Q: What does DFT (r2SCAN) give for CsAuGeS4 in P42/mnm?
A: The mass per unit volume is 3.63 g/cm³, the formation energy with respect to competing phases is 0 meV/atom and the E_coh is 3.48 eV/atom.

Task: estimate the r²SCAN+rVV10 result for amorphous Hf46Al29Ta25 oxide (remark: a learned potential made the glass).
Answer: mass density ρ_m 7.659 g/cm³, Young's modulus 138.055 GPa, average cation coordination number 5.820, average bond distance 2.010 Å and formation energy -3.392 eV/atom

Q: What does DFT (r2SCAN) give for YFePdSi2 in I-4m2, tetragonal?
A: The mass per unit volume is 6.25 g/cm³.

Task: estimate the DFT (r2SCAN) result for VTlH in P21/m, monoclinic.
Answer: mass per unit volume 9.25 g/cm³, formation energy with respect to competing phases 46 meV/atom, E_coh 3.17 eV/atom and electronic DOS g(E_F) 0.27 per eV per atom

Q: What does DFT (r2SCAN) give for Ga6NP4As in R3, rhombohedral?
A: The mass per unit volume is 4.641 g/cm³, the average distance from each atom to its closest neighbor is 2.199 Å, the unit cell dimension a is 6.497 Å, the cell length c is 18.54 Å and the mean Ga NN distance is 2.123 Å.

Task: estimate the DFT (r2SCAN) result for amorphous Fe64Ni21B15 (remark: a learned potential made the glass).
Answer: dens. 7.67 g/cm³

Task: estimate the r²SCAN+U result for MgNi4O8 in R-3m.
Answer: mass per unit volume 4.76 g/cm³ and formation energy with respect to competing phases 55 meV/atom

Task: estimate the DFT (r2SCAN) result for Y2MnNiSi2 in P21/m, monoclinic.
Answer: mass per unit volume 5.34 g/cm³, formation energy with respect to competing phases 15 meV/atom, E_coh 4.98 eV/atom and electronic DOS g(E_F) 0.40 per eV per atom

Task: estimate the DFT (r2SCAN) result for Ba3Sn2O7 in I4/mmm, tetragonal.
Answer: mass per unit volume 6.81 g/cm³, formation energy with respect to competing phases -1 meV/atom and E_coh 5.26 eV/atom

Q: What does r²SCAN+rVV10 give for TiZn4 in R-3m, rhombohedral?
A: The mass per unit volume is 7.09 g/cm³, the formation energy with respect to competing phases is 117 meV/atom, the E_coh is 2.40 eV/atom and the electronic DOS g(E_F) is 0.48 per eV per atom.

Task: estimate the DFT (r2SCAN) result for HfGe3 in P-3m1, trigonal.
Answer: mass per unit volume 8.49 g/cm³, formation energy with respect to competing phases 334 meV/atom, E_coh 4.53 eV/atom and electronic DOS g(E_F) 0.34 per eV per atom

Task: estimate the DFT (r2SCAN) result for LiCaFeN2 in C2/m, monoclinic.
Answer: mass per unit volume 3.17 g/cm³ and E_coh 4.24 eV/atom

Task: estimate the DFT (r2SCAN) result for V6Mo5Fe in Immm, orthorhombic.
Answer: mass per unit volume 8.33 g/cm³, formation energy with respect to competing phases 25 meV/atom, E_coh 5.17 eV/atom and electronic DOS g(E_F) 0.60 per eV per atom

Q: What does r²SCAN+U give for TiIrF5 in R-3 (no spin)?
A: The mass per unit volume is 5.43 g/cm³ and the electronic DOS g(E_F) is 0.664 per eV per atom.

Q: What does DFT (r2SCAN) give for Mn4FeGe in Cmmm, orthorhombic?
A: The mass per unit volume is 7.22 g/cm³, the formation energy with respect to competing phases is 26 meV/atom, the E_coh is 3.66 eV/atom and the electronic DOS g(E_F) is 0.57 per eV per atom.

Q: What does DFT (r2SCAN) give for Bi7Ru16TaO48 in P-31m, trigonal?
A: The mass per unit volume is 7.49 g/cm³, the formation energy with respect to competing phases is 58 meV/atom and the E_coh is 4.86 eV/atom.

Task: estimate the DFT (r2SCAN) result for VCuNi in P-6m2, hexagonal.
Answer: mass per unit volume 8.207 g/cm³, average distance from each atom to its closest neighbor 2.381 Å, unit cell dimension a 4.077 Å, cell length c 2.434 Å and average nearest-neighbor distance at the 14-coordinate Cu site 2.619 Å

Q: What does r²SCAN+rVV10 give for a-BaTeOx (Ba:Te = 10:90) (remark: a learned potential made the glass)?
A: The dens. is 5.53 g/cm³.

Task: estimate the r²SCAN+rVV10 result for Au2UTe6 in C2/m, monoclinic.
Answer: mass per unit volume 9.29 g/cm³, formation energy with respect to competing phases 80 meV/atom, E_coh 3.51 eV/atom and electronic DOS g(E_F) 0.56 per eV per atom

Q: What does DFT (r2SCAN) give for Zr3In2Ga in P4/mmm, tetragonal?
A: The mass per unit volume is 7.606 g/cm³, the average distance from each atom to its closest neighbor is 3.021 Å, the unit cell dimension a is 3.116 Å, the cell length c is 12.89 Å and the average nearest-neighbor distance at the 12-coordinate Ga site is 2.989 Å.

Q: What does DFT (r2SCAN) give for TaTi2Cr4Mo in Pmmm, orthorhombic?
A: The mass per unit volume is 8.713 g/cm³, the average distance from each atom to its closest neighbor is 2.548 Å, the unit cell dimension a is 4.119 Å, the b-axis length is 4.412 Å, the cell length c is 6.090 Å and the average nearest-neighbor distance at the 8-coordinate Ti site is 2.621 Å.

Q: What does DFT (r2SCAN) give for Cd3Be2S4Te in R3m, rhombohedral?
A: The mass per unit volume is 4.498 g/cm³, the average distance from each atom to its closest neighbor is 2.325 Å, the unit cell dimension a is 3.976 Å, the cell length c is 49.43 Å and the average nearest-neighbor distance at the 4-coordinate Be site is 2.327 Å.

Task: estimate the DFT (r2SCAN) result for Cd15Be8NbO24 in P1, triclinic.
Answer: mass per unit volume 6.32 g/cm³, formation energy with respect to competing phases 134 meV/atom, E_coh 4.31 eV/atom and electronic DOS g(E_F) 0.08 per eV per atom

Task: estimate the DFT (r2SCAN) result for Ti–Hf–Nb–Al metallic glass (51 at.% Ti, 26 at.% Hf, 18 at.% Nb and 5 at.% Al) (remark: a learned potential made the glass).
Answer: mass density ρ_m 7.875 g/cm³, mean coordination number (MCN) 12.243, average bond distance 2.975 Å and formation energy 0.095 eV/atom

Task: estimate the r²SCAN+rVV10 result for amorphous indium gallium aluminum oxide (Ga/(In+Ga+Al) = 0.32, Al/(In+Ga+Al) = 0.17) (remark: a learned potential made the glass).
Answer: dens. 5.81 g/cm³

Q: What does DFT (r2SCAN) give for ZnAl2SnN4 in Pm, monoclinic?
A: The mass per unit volume is 5.118 g/cm³, the average distance from each atom to its closest neighbor is 1.918 Å, the unit cell dimension a is 5.283 Å, the b-axis length is 3.237 Å, the cell length c is 5.579 Å and the conventional unit cell angle β is 90.01 degrees.

Q: What does DFT (r2SCAN) give for LiBa2Fe2N3 in C2/c, monoclinic?
A: The mass per unit volume is 5.27 g/cm³, the formation energy with respect to competing phases is -58 meV/atom and the E_coh is 4.32 eV/atom.

Task: estimate the DFT (r2SCAN) result for NaAlO2 in I-42d.
Answer: mass per unit volume 2.81 g/cm³, formation energy with respect to competing phases 13 meV/atom and E_coh 5.39 eV/atom
Experimentally, NaAlO2 (β, Pna21) has a density of 2.693 g/cm³.

Q: What does r²SCAN+rVV10 give for Rb2Te2 in Pbam, orthorhombic?
A: The mass per unit volume is 4.55 g/cm³, the formation energy with respect to competing phases is 24 meV/atom and the E_coh is 2.68 eV/atom.

Task: estimate the r²SCAN+rVV10 result for a-InAlSnGaOx (In:Al:Sn:Ga = 73:13:8:6) (remark: a learned potential made the glass).
Answer: dens. 6.39 g/cm³

Task: estimate the r²SCAN+rVV10 result for a-ZnGeWAlOx (Zn:Ge:W:Al = 50:28:17:5) (remark: a learned potential made the glass).
Answer: dens. 5.31 g/cm³

Q: What does r²SCAN+rVV10 give for a-ZnSiInOx (Zn:Si:In = 64:28:8) (remark: a learned potential made the glass)?
A: The mass density ρ_m is 4.582 g/cm³, the Young's modulus is 81.436 GPa, the average cation coordination number is 4.259, the average bond distance is 1.910 Å and the formation energy is -2.075 eV/atom.